DFT (LDA) predicts that ZrSiTe (P4/nmm) has a volume of the conventional unit cell of 122.7 Å³ and a number of formula units Z of 2. r²SCAN+rVV10 gives laitakarite (Bi4Se2S) a volume of the conventional unit cell (hexagonal axes) of 628.3 Å³, a number of formula units Z of 3 and a volume per atom of 29.92 Å³. DFT (PBEsol) predicts that YBiTeSe (R3m, No. 160) has a volume of the conventional unit cell (hexagonal axes, 12 atoms) of 351.3 Å³. r²SCAN+rVV10 gives Cs3Sb7 (R3c, No. 161) a volume of the conventional unit cell (hexagonal axes, 60 atoms) of 2732 Å³. DFT (r2SCAN) gives ZrNTe (R-3m) a volume of the conventional unit cell (hexagonal axes) of 384.7 Å³ and a number of atoms in the cell of 18. optB86b-vdW predicts that (HF)4(NF3) (P1, No. 1) has a volume of the conventional unit cell of 140.9 Å³, a number of atoms in the cell of 12 and a volume per atom of 11.74 Å³. DFT (r2SCAN) predicts that Ba2TiReO6 (P6_3mc, No. 186) has a volume of the conventional unit cell (Z = 2) of 277.0 Å³. r²SCAN+rVV10 predicts that Sc2SnSbTe2 (P-4m2) has a volume of the conventional unit cell of 150.1 Å³ and a number of formula units Z of 1. r²SCAN+rVV10 predicts that Y3SeBr4Cl3 (P3m1) has a volume of the conventional unit cell (11 atoms) of 350.1 Å³ and a volume per atom of 31.83 Å³. DFT (LDA) predicts that ZnO (P4/nmm, No. 129) has a volume of the conventional unit cell (Z = 2) of 50.80 Å³. PET-OMat-S (machine-learned potential) predicts that Sn6GePb5 (P3m1, No. 156) has a volume of the conventional unit cell of 460.3 Å³, a number of atoms in the cell of 12 and a volume per atom of 38.36 Å³. DFT (r2SCAN) gives KNbWO6 (P4_1, No. 76) a volume of the conventional unit cell (Z = 4) of 566.6 Å³ and a volume per atom of 15.74 Å³.